Calculations on trigonal Br6 K1 Pu1 Sr1 (P-31c, no. 163) with r2SCAN+U yield a minimum Pu–Br interatomic distance of 2.89 Å, a minimum Sr–Br interatomic distance of 3.05 Å and a minimum K–Br interatomic distance of 3.32 Å.

Calculations on orthorhombic P3 Re1 (Pnma, no. 62) with r2SCAN + SOC (remark: The undoped crystal's own electrons and holes change the coefficient by 10 μV/K or more up to 10¹⁸ per cm³ at 300 K, up to 10²⁰ at 600 K and up to 10²⁰ at 900 K, and the second set's often at heavier doping and lower temperature too. Those values, of which some even have their sign reversed, hang on the gap, and on giving electrons and holes the same relaxation time. r2SCAN usually makes a gap too narrow) yield an undoped electrical conductivity over relaxation time along the c axis at room temperature of 0.10 ×10¹⁸ per Ω m s, an undoped electrical conductivity over relaxation time along the c axis at 600 K of 1.2 ×10¹⁸ per Ω m s and an undoped electrical conductivity over relaxation time along the c axis at 900 K of 3.6 ×10¹⁸ per Ω m s.

Calculations on IrPd3Ni (Cm) with mBEEF yield a total magnetic moment per atom of 0.35 Bohr magnetons per atom.

With r2SCAN+D4, we obtain for a Vac<sub>Se</sub><sup>0</sup> center in monoclinic bismuth diselenide (BiSe<sub>2</sub>) (C2/m, no. 12) a total magnetic moment change ΔM upon vacancy formation of 0.00 μB.

Calculations on orthorhombic Ge1 S2 Sc4 (Cmcm, no. 63) with r2SCAN yield a minimum Sc–S interatomic distance of 2.50 Å and a minimum Sc–Ge interatomic distance of 2.70 Å.

Calculations on monoclinic Au2 La6 N1 Pt1 (P2<sub>1</sub>/c, no. 14) with r2SCAN yield a formation enthalpy of -0.92 eV atom⁻¹.

With r2SCAN, we obtain for the (113) tetragonal Hf1 La1 Pd6 surface (P4/mmm, no. 123) a surface formation energy of 1.57 J/m2.

With GFN1-xTB (tight binding), we obtain for orthorhombic C2 Hf1 N2 Ti3 (Pmmm, no. 47) an incompressibility of 216 GPa.

Calculations on monoclinic Na16 Rb8 Sb8 Se31 Te1 (Cm, no. 8) with HSEsol yield a volume per atom of 31.5 Å³ per atom.

Calculations on cubic Fe4 Pd1 Zr1 (F-43m, no. 216) with r2SCAN yield an average Bader charge of Zr of 1.59 e, an average Bader charge of Fe of -0.20 e and an average Bader charge of Pd of -0.80 e.

With r2SCAN, we obtain for orthorhombic Ga5 Rh1 Sc3 (Amm2, no. 38) a CIELAB lightness L* of 77, a CIE a* of 0.00, a CIE b* of 1 and a CIELAB chroma C* of 1.

With r2SCAN+rVV10, we obtain for monoclinic ordered Ba<sub>2.5</sub>Sr<sub>0.5</sub>Bi<sub>2</sub> (C2/m, no. 12) a barium 5p occupation number per atom of 6.0, an occupied Ba 5p band centre relative to E<sub>F</sub> of -14.47 eV, a bismuth 6s occupation number per atom of 1.8, an occupied Bi 6s band centre relative to E<sub>F</sub> of -10.24 eV, a bismuth 6p occupation number per atom of 4.9 and an occupied Bi 6p band centre relative to E<sub>F</sub> of -1.77 eV.

With r2SCAN + SOC, we obtain for hole transport in orthorhombic As2 Cs2 Sn1 (Ibam, no. 72) (remark: The undoped crystal's own electrons and holes change the coefficient by 10 μV/K or more up to 10¹⁸ per cm³ at 900 K, and the second set's often at heavier doping and lower temperature too. Those values hang on the gap, and on giving electrons and holes the same relaxation time. r2SCAN usually makes a gap too narrow. HSE06 gives these bands a gap of 1.68 eV) a maximum power factor divided by relaxation time at room temperature of 4.0 ×10¹⁰ W/(m K² s), a maximum power factor divided by relaxation time at 600 K of 10 ×10¹⁰ W/(m K² s) and a maximum power factor divided by relaxation time at 900 K of 15 ×10¹⁰ W/(m K² s).

Calculations on a PbI<sub>2</sub>/SnSe<sub>2</sub> van der Waals heterostructure with HSE06 with r2SCAN's spin-orbit shift yield a calculated band gap E<sub>g</sub> of SnSe<sub>2</sub> of 1.45 eV and a calculated band gap E<sub>g</sub> of PbI<sub>2</sub> of 2.54 eV.

Calculations on hexagonal ordered Si<sub>0.5</sub>Sn<sub>0.5</sub> (P6<sub>3</sub>mc, no. 186) (under biaxial strain of -1.5% in the (0001) plane, other dimensions fixed) with LDA yield a wavenumber of the lowest-lying optical phonon at the Brillouin zone centre (negative if imaginary) of 36.98 cm⁻¹.

With r2SCAN + SOC, we obtain for CdSiP2 (I-42d) a thermopower of the undoped material at 900 K assuming DOS-proportional scattering of -774 μV K⁻¹.